DFT results

lithium silver bismuth iodide (Li2AgBiI6) (R3) by r2SCAN+rVV10 → volume per atom 33.6 Å^3/atom
potassium indium oxide (KInO2) (Pna21) by r2SCAN+rVV10 → volume per atom 17.0 Å^3/atom
zinc beryllium selenide (ZnBeSe2) (I-42d), Zn_Se center by DD-RSH-CAM → (+/2+) defect level above the top of the valence band 1.95 eV, (+/2+) defect level below the bottom of the conduction band 2.09 eV, (0/+) defect level above the top of the valence band 2.36 eV, (0/+) defect level below the bottom of the conduction band 1.68 eV, (−/0) defect level above the top of the valence band 2.90 eV, (−/0) defect level below the bottom of the conduction band 1.14 eV
TlPb2BrF4 (P4/mmm) by DFT-r2SCAN → volume per atom 21.5 Å^3/atom
thallium plutonium tin sulfide (Tl3Pu3SnS8) (R-3m) by r2SCAN+rVV10 → Pu-site μ_spin magnitude (incl. SOC) 4.43 Bohr magnetons
rocksalt LiBr (Fm-3m) by the relaxation of a second structure type (r2SCAN) → calculated Kohn–Sham gap change on transformation to the zincblende phase -0.22 eV, volume change on transformation to the zinc-blende structure 21.5 %
CuFeO(AsO4) (C2/c) by DFT-HSE06 → magnetic moment per atom 0.00 μB/atom
thorium tin oxide (Th4SnO6) (I4/mmm), partner: Au(111) by DFT-PBEsol → Wad on Au(111) (PBEsol) 1.49 J m⁻²
gold copper indium sulfide (AuCu2InS4) (I-42m), Vac_Au (q = 0) center, supercell size: 32 atoms by DFT-PBEsol (remark: doubtful: the average over energy may be far from the value at the Fermi level itself, and can even change the other way) → DOS within ~0.4 eV of EF 0.612 states/eV per atom
zirconium telluride (Zr3Te4) (P63/m) by r2SCAN+rVV10 (remark: metallic, and in good metals electrons carry most of the heat) → Pugh's ratio B/G 1.62, longitudinal wave velocity 3.85 km s⁻¹, transverse wave speed cT 2.24 km s⁻¹, average sound velocity 2.48 km s⁻¹, θ_Debye 238 K, minimum lattice thermal conductivity 0.48 W m-1 K-1
CuSeO3 (P-1), 8 GPa by HSE03 (remark: not the ground state) → calculated band gap Eg 2.56 eV; vs experiment: CuSeO3 (phase not stated) at ambient pressure: band gap 3.9 eV
lanthanum technetium nickel silicide (LaTcNiSi2) (I-4m2) by DFT-r2SCAN → width of the hyperbolic frequency range 0.00 eV, absorptive part ε2 of the interband dielectric function averaged from 800 to 2500 nm 24
barium titanium oxide (BaTi2O5) (C2) by DFT-HSE06 → high-frequency dielectric constant ε∞ 4.52, n 2.13, optical birefringence 0.046, reflectance in the transparent region below the gap 0.130, electronic polarizability 13.2 Å³ per formula unit
potassium lithium thorium selenide (KLiThSe3) (Cmcm), T = 300 K by r2SCAN+rVV10 → single-grain lattice thermal conductivity κl (a axis, 100 nm grain) 2.0 W m-1 K-1, b-axis κph within one 100 nm crystallite 0.38 W m-1 K-1, c-axis lattice thermal conductivity of a single 100 nm grain 1.3 W m-1 K-1
alpha-Fe2O3 by DFT-HSE06 → calculated band gap Eg 3.43 eV; vs experiment: band gap 2.2 eV (hematite, direct)
Si0.69B0.31O1.84 glass by r2SCAN+rVV10 (remark: a learned potential made the glass) → longitudinal elastic wave speed 5.35 km s⁻¹, shear-wave velocity VS 3.22 km s⁻¹
lanthanum copper magnesium sulfide (La4Cu6MgS10) (P-1) by DFT-r2SCAN → lanthanum 5d occupation number per atom 1.8, lanthanum 4f occupation number per atom 0.2, occupied La 4f band center relative to the valence band maximum -1.95 eV, copper 3d occupation number per atom 9.7, occupied Cu 3d band center relative to the valence band maximum -2.01 eV, sulfur 3p occupation number per atom 4.9
R-3m RbSmSe2(0001) on P63/mmc MoTe2(0001), fit 2 by r2SCAN+rVV10 → work of separation per unit area 0.269 J m⁻², smallest cross-interface atomic separation 3.60 angstrom, potential step due to the interface dipole -2.72 eV
intermetallic Sc6ZrIn5 (Immm) by DFT-r2SCAN → DOS at the Fermi level 0.76 per eV per atom
tetragonal YSi2 by optB88-vdW → lowest ω_opt(Γ) (< 0 if imaginary) 91.24 cm-1
Bi2FeO6 (P42/mnm) by DFT-r2SCAN → maximum on-site magnetic moment 3.72 Bohr magnetons, net magnetization 0.00 T, magnitude of the spin polarisation of the Fermi-level density of states 0.00 %, ferromagnetic stabilization energy relative to the lowest competing magnetic order -9 meV per magnetic atom
Y12Co6Al (Im-3) by DFT-r2SCAN → electric field gradient (EFG) Vzz at aluminum nuclei 0.00 ×10²¹ V/m²
LuBiO2I2 (P4mm) by DD-r2SCANH → calculated minimum direct energy gap 3.769 eV
L10 NiPt (P4/mmm) by DFT-r2SCAN → pressure coefficient of the highest-frequency mode 2.7 cm-1/GPa, mode Grüneisen parameter of the highest-frequency phonon 2.68, minimum Grüneisen coefficient of vibrational modes with wavenumbers of at least 50 cm-1 2.64, B0 232 GPa
indium tin oxide (In2Sn2O7) (Fd-3m) by DFT-r2SCAN → volume per atom 12.2 Å^3/atom
intermetallic Sr2CaBi2 (P-3m1), T = 300 K by r2SCAN+rVV10 → size of cubic forces relative to harmonic forces in per cent for classical thermal motion 20, percentage contribution of four-phonon processes to the scattering of heat-carrying phonons 10, percentage contribution of tunneling to thermal conductivity 8
intermetallic NiCu3 (Pmmn) by DFT-r2SCAN → imaginary dielectric function ε2 (interband only) at 0.5 eV 31, imaginary dielectric function ε2 (interband only) at 0.75 eV 33, imaginary dielectric function ε2 (interband only) at 1 eV 33, imaginary dielectric function ε2 (interband only) at 1.25 eV 29, imaginary dielectric function ε2 (interband only) at 1.5 eV 24, imaginary dielectric function ε2 (interband only) at 2 eV 19
Na3CrH6 (R-3) by DFT-HSE06 → calculated smallest valence-to-conduction band separation at the same k-point 4.90 eV
sodium calcium platinum phosphide (NaCaPt2P2) (Pmc21) by DFT-r2SCAN → reflectivity at 450 nm 40 %, reflectivity at 550 nm 42 %, reflectivity at 633 nm 43 %, reflectivity at 650 nm 43 %
cubic Pt(111)/hexagonal TiB2(10-11) interface by r2SCAN+rVV10 → work of separation per unit area 4.43 J m⁻², smallest cross-interface atomic separation 2.08 angstrom, Φ(Pt) − Φ(TiB2) 1.18 eV
ScPtB4 (Pbam) by DFT-r2SCAN → absorption cross section per particle volume (C_abs/V) for a small sphere immersed in water, 400 to 700 nm 13 μm²/μm³, absorption cross section per particle volume (C_abs/V) for a small sphere immersed in water, 700 to 1350 nm 7.3 μm²/μm³
La6Co2Rh (P-31m) by r2SCAN+rVV10 → DOS at the Fermi level 1.02 per eV per atom